First-principles data

* monoclinic BeZnHg4TeSe5 (Cm): DFT (PBEsol) formation energy from the elements -0.3 eV per atom
* hexagonal intermetallic Ag2Zn (P-62m): r2SCAN meta-GGA formation energy from the elements 0.0 eV per atom
* tetragonal cobalt iron rhodium oxide (CoFeRhO4) (P4122): r2SCAN+U formation energy from the elements -1.4 eV per atom
* tetragonal Ag2AlBO4 (P42/nnm): r2SCAN meta-GGA formation energy from the elements -1.8 eV per atom
* tetragonal intermetallic BaCa2Mg3 (P4/mmm): r2SCAN meta-GGA formation energy from the elements -0.1 eV per atom
* orthorhombic indium tin telluride (In2SnTe) (Pmn21): PET-OMAD-S (machine-learned potential) formation energy from the elements -0.1 eV per atom
* MgBrCl (C2/m): r2SCAN+rVV10 formation energy from the elements -2.0 eV per atom
* triclinic LuSc5Se4O4 (P-1): r2SCAN meta-GGA formation energy from the elements -2.6 eV per atom
* trigonal niobium tungsten zirconium sulfide (NbWZr2S8) (P3m1): rVV10 formation energy from the elements -1.2 eV per atom
* tetragonal intermetallic V4Mo3Ru (P4/mmm): r2SCAN meta-GGA formation energy from the elements -0.2 eV per atom
* LaAu4Al8Si (P4mm): r2SCAN meta-GGA formation energy from the elements -0.6 eV per atom
* orthorhombic sodium magnesium fluoride (Na2MgF4) (Pbam): r2SCAN meta-GGA formation energy from the elements -3.3 eV per atom